Computed values

compound  symmetry  method  theoretical band gap [eV]
LaYPd₂Ga₂  P3̄m1, #164  r2SCAN  0.00